Simulation summary

AsBiNiO5 in P-1, triclinic, absolute temperature 300 K
functional: r2SCAN+U
lattice thermal conductivity: 4.9 W/(m K)
isotopically pure lattice thermal conductivity: 4.9 W/(m K)
lattice thermal conductivity in 100 nm grains: 3.0 W/(m K)
lattice thermal diffusivity: 2.0 mm²/s
isochoric heat capacity: 2.41 MJ/(m³ K)
heat capacity weighted anharmonic linewidth percent of frequency: 1.9

GeSeTe in C2/m, monoclinic, absolute temperature 600 K
functional: r2SCAN+rVV10
lattice thermal conductivity: 1.1 W/(m K)
isotopically pure lattice thermal conductivity: 1.1 W/(m K)
lattice thermal conductivity in 100 nm grains: 1.0 W/(m K)
lattice thermal diffusivity: 0.75 mm²/s
isochoric heat capacity: 1.41 MJ/(m³ K)
heat capacity weighted anharmonic linewidth percent of frequency: 6.5

gadolinium yttrium oxide (GdY3O6) in C2, monoclinic, absolute temperature 600 K
functional: r²SCAN
lattice thermal conductivity (a): 4.7 W/(m K)
lattice thermal conductivity (b): 4.9 W/(m K)
lattice thermal conductivity (c): 4.8 W/(m K)

trirutile cobalt antimonate, absolute temperature 300 K
functional: r2SCAN+U
lattice thermal conductivity (a): 26 W/(m K)
lattice thermal conductivity (b): 26 W/(m K)
lattice thermal conductivity (c): 31 W/(m K)

ordered CuIn0.5Ga0.5S2 in I-42m, tetragonal, absolute temperature 300 K
functional: r²SCAN
lattice thermal conductivity: 8.3 W/(m K)
isotopically pure lattice thermal conductivity: 8.4 W/(m K)
lattice thermal conductivity in 100 nm grains: 3.4 W/(m K)
lattice thermal diffusivity: 4.4 mm²/s
isochoric heat capacity: 1.90 MJ/(m³ K)
heat capacity weighted anharmonic linewidth percent of frequency: 2.2

BaO6PdTe in P312, trigonal, absolute temperature 300 K
functional: r²SCAN
lattice thermal conductivity: 8.2 W/(m K)
isotopically pure lattice thermal conductivity: 8.3 W/(m K)
lattice thermal conductivity in 100 nm grains: 6.0 W/(m K)
lattice thermal diffusivity: 4.0 mm²/s
isochoric heat capacity: 2.02 MJ/(m³ K)
heat capacity weighted anharmonic linewidth percent of frequency: 0.78

CeOPZn in R-3m, rhombohedral, absolute temperature 300 K
functional: r²SCAN
lattice thermal conductivity: 7.6 W/(m K)
isotopically pure lattice thermal conductivity: 7.7 W/(m K)
lattice thermal conductivity in 100 nm grains: 4.1 W/(m K)
lattice thermal diffusivity: 3.6 mm²/s
isochoric heat capacity: 2.08 MJ/(m³ K)
heat capacity weighted anharmonic linewidth percent of frequency: 2.5

vanadium pentoxide (V2O5) in C2/m, monoclinic, absolute temperature 600 K
functional: r2SCAN+rVV10
lattice thermal conductivity: 3.7 W/(m K)
isotopically pure lattice thermal conductivity: 3.7 W/(m K)
lattice thermal conductivity in 100 nm grains: 3.2 W/(m K)
lattice thermal diffusivity: 1.2 mm²/s
isochoric heat capacity: 3.00 MJ/(m³ K)
heat capacity weighted anharmonic linewidth percent of frequency: 5.9

NdPO4 in P21/c, at 600 K
functional: r²SCAN
lattice thermal conductivity (a): 2.4 W/(m K)
lattice thermal conductivity (b): 2.0 W/(m K)
lattice thermal conductivity (c): 2.2 W/(m K)

scandium germanide (Sc11Ge10) in I4/mmm, tetragonal, absolute temperature 600 K
functional: r²SCAN
remark: metallic, and in good metals electrons carry most of the heat; the lattice part leaves out scattering by electrons, so may be too high
lattice thermal conductivity (a): 1.3 W/(m K)
lattice thermal conductivity (b): 1.3 W/(m K)
lattice thermal conductivity (c): 0.99 W/(m K)

calcite LuBO3 in R-3c, at 300 K
functional: r²SCAN
lattice thermal conductivity (a): 8.6 W/(m K)
lattice thermal conductivity (b): 8.6 W/(m K)
lattice thermal conductivity (c): 9.5 W/(m K)